formula, symmetry, functional, result
MgSn(BO3)2, R-3, DFT (r2SCAN), cell volume (hexagonal axes) 287.4 Å³; number of atoms in the cell 30
ordered PbSe0.375S0.375Te0.25, F222, DFT (r2SCAN), volume of the conventional unit cell (64 atoms) 1910 Å³; volume per atom 29.85 Å³
RbMgAlF6, Imma, r²SCAN+rVV10, unit-cell volume (Z = 4) 487.8 Å³
bismuth oxytelluride, I4/mmm, MACE-MPA-0 (machine-learned potential), unit cell volume (Z = 2) 205.7 Å³
ScCo3B2, P6/mmm, DFT (PBEsol), cell volume (6 atoms) 59.53 Å³
skippenite (Bi2Se2Te), R-3m, HSE06+D3(BJ), unit-cell volume (hexagonal axes) 433.3 Å³; number of formula units Z 3
ordered Hf0.5Zr0.5Br4, P2, rev-vdW-DF2, unit cell volume 323.4 Å³; number of atoms in the cell 10
MgMo2O4, Fd-3m, DFT (PBEsol), volume of the unit cell (56 atoms) 611.6 Å³
Sr2HfZrO6, I4/m, DFT (LDA), volume of the conventional unit cell 264.3 Å³; number of formula units Z 2; volume per atom 13.21 Å³
Pd2InAl, P4/mmm, LAK, unit cell volume 67.40 Å³; number of formula units Z 1
Ca2Be2As2S, R-3m, r²SCAN+rVV10, "unit cell volume (hexagonal axes, 21 atoms) 398.6 Å³"
CsLaO2, R-3m, DFT (LDA), "unit cell volume (hexagonal axes, 12 atoms) 239.2 Å³"
TiNbNi4Al2, R-3m, DFT (PBE), "cell volume V (hexagonal axes, Z = 3) 315.7 Å³"
NbIr3, Pm-3m, DFT (PBE), cell volume 60.29 Å³; number of atoms in the cell 4; volume per atom 15.07 Å³
PtGa, P213, DFT (r2SCAN), unit-cell volume (8 atoms) 119.2 Å³
MgAl4As4Se, R3m, hybrid DFT (HSE06), cell volume V (hexagonal axes) 706.6 Å³; number of formula units Z 3; volume per atom 23.55 Å³
CaHfO3, R-3, MACE-MPA-0 (machine-learned potential), "unit cell volume (hexagonal axes, Z = 6) 413.4 Å³; volume per atom 13.78 Å³"
Sr2ZrSnO6, P4/mcc, rigid-ion Morse (force field), cell volume 275.2 Å³; number of formula units Z 2; volume per atom 13.76 Å³
ruthenium, Im-3m, DFT (PBEsol), unit cell volume (2 atoms) 27.29 Å³
ordered In0.4Ga0.2Al0.4P, I-4m2, DFT (PBEsol), conventional cell volume 444.7 Å³; number of atoms in the cell 20
Cd3MgSe4, R3m, hybrid DFT (HSE06), volume of the unit cell (hexagonal axes) 680.0 Å³; number of formula units Z 3
ordered Ge0.75Si0.25, P21/m, PET-OMat-S+D3(BJ) (machine-learned potential), unit cell volume 354.5 Å³; number of atoms in the cell 16; volume per atom 22.15 Å³
Cu2Ti3Sb(PO4)6, R3, r²SCAN+U, "cell volume (hexagonal axes, 108 atoms) 1361 Å³"
Heusler MnCo2Si, Fm-3m, PET-OMat-S (machine-learned potential), unit cell volume 178.5 Å³; number of formula units Z 4